First-principles data

We ran r2SCAN+rVV10 on tetragonal Bi₂OSe₂ (P4/nmm) (temp. 300 K) and found that its third- to second-order force ratio F_3/F_2 in percent at classical thermal displacements is 19, its percentage contribution of four-phonon processes to the scattering of heat-carrying phonons is 15 and its tunnelling contribution as a percentage of thermal conductivity is 10.
We ran r2SCAN on cubic gadolinium(III) oxide (Ia3̄) (temp. 300 K) and found that its third- to second-order force ratio F_3/F_2 in percent at classical thermal displacements is 15.
When BaSrS2 (P4/nmm) (at 300 K) is calculated with r2SCAN+rVV10, the third- to second-order force ratio F_3/F_2 in percent at classical thermal displacements is 18, the percentage contribution of four-phonon processes to the scattering of heat-carrying phonons is 7 and the tunnelling contribution as a percentage of thermal conductivity is 2.
We ran r2SCAN on monoclinic ZrPN₃ (C2/c) (temp. 300 K) and found that its third- to second-order force ratio F_3/F_2 in percent at classical thermal displacements is 12, its percentage contribution of four-phonon processes to the scattering of heat-carrying phonons is 5 and its tunnelling contribution as a percentage of thermal conductivity is 6.
We ran r2SCAN+rVV10 on monoclinic MnNb₂S₆ (C2/m) (temp. 600 K) and found that its third- to second-order force ratio F_3/F_2 in percent at classical thermal displacements is 21, its percentage contribution of four-phonon processes to the scattering of heat-carrying phonons is 7 and its tunnelling contribution as a percentage of thermal conductivity is 2.
When trigonal SrPtWO₆ (P312) (temp. 300 K) is calculated with r2SCAN, the third- to second-order force ratio F_3/F_2 in percent at classical thermal displacements is 16, the percentage contribution of four-phonon processes to the scattering of heat-carrying phonons is 4 and the tunnelling contribution as a percentage of thermal conductivity is 4.
We ran r2SCAN on AlCr5Se8 (F-43m) (at 600 K) and found that its third- to second-order force ratio F_3/F_2 in percent at classical thermal displacements is 25, its percentage contribution of four-phonon processes to the scattering of heat-carrying phonons is 9 and its tunnelling contribution as a percentage of thermal conductivity is 4.
We ran r2SCAN on triclinic Ca₂AlTiSi₂O₉F (P1) (temp. 300 K) and found that its third- to second-order force ratio F_3/F_2 in percent at classical thermal displacements is 13, its percentage contribution of four-phonon processes to the scattering of heat-carrying phonons is 13 and its tunnelling contribution as a percentage of thermal conductivity is 17.
We ran r2SCAN on monoclinic AgTeO₄ (P2₁/c) (temp. 600 K) and found that its third- to second-order force ratio F_3/F_2 in percent at classical thermal displacements is 21, its percentage contribution of four-phonon processes to the scattering of heat-carrying phonons is 7 and its tunnelling contribution as a percentage of thermal conductivity is 6.
We ran r2SCAN on trigonal LaAlTeO₆ (P3̄1c) (temp. 300 K) and found that its third- to second-order force ratio F_3/F_2 in percent at classical thermal displacements is 12, its percentage contribution of four-phonon processes to the scattering of heat-carrying phonons is 4 and its tunnelling contribution as a percentage of thermal conductivity is 5.
We ran r2SCAN on orthorhombic Ca₄NF₅ (Immm) (temp. 300 K) and found that its third- to second-order force ratio F_3/F_2 in percent at classical thermal displacements is 19, its percentage contribution of four-phonon processes to the scattering of heat-carrying phonons is 12 and its tunnelling contribution as a percentage of thermal conductivity is 10.
When orthorhombic SrY₂S₄ (Pnma) (temp. 300 K) is calculated with r2SCAN, the third- to second-order force ratio F_3/F_2 in percent at classical thermal displacements is 17, the percentage contribution of four-phonon processes to the scattering of heat-carrying phonons is 11 and the tunnelling contribution as a percentage of thermal conductivity is 10.
When hexagonal Nd₃NiAlS₇ (P6₃) (temp. 300 K) is calculated with r2SCAN, the third- to second-order force ratio F_3/F_2 in percent at classical thermal displacements is 18, the percentage contribution of four-phonon processes to the scattering of heat-carrying phonons is 5 and the tunnelling contribution as a percentage of thermal conductivity is 11.
When Nb2Se9 (P-1) (at 300 K) is calculated with r2SCAN+rVV10, the third- to second-order force ratio F_3/F_2 in percent at classical thermal displacements is 16, the percentage contribution of four-phonon processes to the scattering of heat-carrying phonons is 18 and the tunnelling contribution as a percentage of thermal conductivity is 10.
We ran r2SCAN on Sr9Cu2Zn4O14 (C2/m) (at 300 K) and found that its third- to second-order force ratio F_3/F_2 in percent at classical thermal displacements is 20, its percentage contribution of four-phonon processes to the scattering of heat-carrying phonons is 6 and its tunnelling contribution as a percentage of thermal conductivity is 14.
We ran r2SCAN+U on monoclinic cobalt(II) metaphosphate (C2/c) (temp. 600 K) and found that its third- to second-order force ratio F_3/F_2 in percent at classical thermal displacements is 19, its percentage contribution of four-phonon processes to the scattering of heat-carrying phonons is 26 and its tunnelling contribution as a percentage of thermal conductivity is 21.
When monoclinic Gd₅V₂O₁₂ (C2) (temp. 600 K) is calculated with r2SCAN+U, the third- to second-order force ratio F_3/F_2 in percent at classical thermal displacements is 21, the percentage contribution of four-phonon processes to the scattering of heat-carrying phonons is 9 and the tunnelling contribution as a percentage of thermal conductivity is 20.
We ran r2SCAN on tetragonal sodium orthothiostannate (P4̄2₁c) (temp. 300 K) and found that its third- to second-order force ratio F_3/F_2 in percent at classical thermal displacements is 24, its percentage contribution of four-phonon processes to the scattering of heat-carrying phonons is 13 and its tunnelling contribution as a percentage of thermal conductivity is 26.
When NiBSe3 (C2/m) (at 300 K) is calculated with r2SCAN+rVV10, the third- to second-order force ratio F_3/F_2 in percent at classical thermal displacements is 15, the percentage contribution of four-phonon processes to the scattering of heat-carrying phonons is 3 and the tunnelling contribution as a percentage of thermal conductivity is 0.00.
We ran r2SCAN on orthorhombic potassium metazirconate (Pnma) (temp. 300 K) and found that its third- to second-order force ratio F_3/F_2 in percent at classical thermal displacements is 16, its percentage contribution of four-phonon processes to the scattering of heat-carrying phonons is 14 and its tunnelling contribution as a percentage of thermal conductivity is 20.
We ran r2SCAN+U on rhombohedral CrV₂MoO₆ (R3) (temp. 600 K) and found that its third- to second-order force ratio F_3/F_2 in percent at classical thermal displacements is 21, its percentage contribution of four-phonon processes to the scattering of heat-carrying phonons is 4 and its tunnelling contribution as a percentage of thermal conductivity is 5.
When cubic PbZr₃O₄F₆ (Fm3̄m) (temp. 300 K) is calculated with r2SCAN, the third- to second-order force ratio F_3/F_2 in percent at classical thermal displacements is 13, the percentage contribution of four-phonon processes to the scattering of heat-carrying phonons is 8 and the tunnelling contribution as a percentage of thermal conductivity is 20.
When rhodochrosite (manganous carbonate) (temp. 600 K) is calculated with r2SCAN+U, the third- to second-order force ratio F_3/F_2 in percent at classical thermal displacements is 18, the percentage contribution of four-phonon processes to the scattering of heat-carrying phonons is 20 and the tunnelling contribution as a percentage of thermal conductivity is 16.
We ran r2SCAN on monoclinic CaY₄S₇ (Cm) (temp. 300 K) and found that its third- to second-order force ratio F_3/F_2 in percent at classical thermal displacements is 18, its percentage contribution of four-phonon processes to the scattering of heat-carrying phonons is 13 and its tunnelling contribution as a percentage of thermal conductivity is 21.
When triclinic KSmHP₃O₁₀ (P1̄) (temp. 600 K) is calculated with r2SCAN, the third- to second-order force ratio F_3/F_2 in percent at classical thermal displacements is 19, the percentage contribution of four-phonon processes to the scattering of heat-carrying phonons is 27 and the tunnelling contribution as a percentage of thermal conductivity is 53.
We ran r2SCAN+U on rhombohedral Ba₄Mn₃ScO₁₂ (R3̄m) (temp. 300 K) and found that its third- to second-order force ratio F_3/F_2 in percent at classical thermal displacements is 17, its percentage contribution of four-phonon processes to the scattering of heat-carrying phonons is 5 and its tunnelling contribution as a percentage of thermal conductivity is 7.
We ran r2SCAN on langasite-type La₃Ga₅ZrO₁₄ (temp. 300 K) and found that its third- to second-order force ratio F_3/F_2 in percent at classical thermal displacements is 16, its percentage contribution of four-phonon processes to the scattering of heat-carrying phonons is 17 and its tunnelling contribution as a percentage of thermal conductivity is 39.
We ran r2SCAN on Heusler Co₂MnGa (Fm3̄m) (temp. 300 K) and found that its third- to second-order force ratio F_3/F_2 in percent at classical thermal displacements is 14, its percentage contribution of four-phonon processes to the scattering of heat-carrying phonons is 13 and its tunnelling contribution as a percentage of thermal conductivity is 2.
When orthorhombic KFe₂S₃ (Cmcm) (temp. 300 K) is calculated with r2SCAN, the third- to second-order force ratio F_3/F_2 in percent at classical thermal displacements is 21, the percentage contribution of four-phonon processes to the scattering of heat-carrying phonons is 33 and the tunnelling contribution as a percentage of thermal conductivity is 12.
When monoclinic Cd₂Sn₂SbAs₃ (C2) (temp. 600 K) is calculated with r2SCAN+rVV10, the third- to second-order force ratio F_3/F_2 in percent at classical thermal displacements is 27, the percentage contribution of four-phonon processes to the scattering of heat-carrying phonons is 29 and the tunnelling contribution as a percentage of thermal conductivity is 5.
We ran r2SCAN+rVV10 on monoclinic Rb₂CeSc₂S₆ (C2/m) (temp. 300 K) and found that its third- to second-order force ratio F_3/F_2 in percent at classical thermal displacements is 19, its percentage contribution of four-phonon processes to the scattering of heat-carrying phonons is 7 and its tunnelling contribution as a percentage of thermal conductivity is 7.
We ran r2SCAN on tetragonal CaCu₂O₄ (I4₁/a) (temp. 300 K) and found that its third- to second-order force ratio F_3/F_2 in percent at classical thermal displacements is 15, its percentage contribution of four-phonon processes to the scattering of heat-carrying phonons is 4 and its tunnelling contribution as a percentage of thermal conductivity is 2.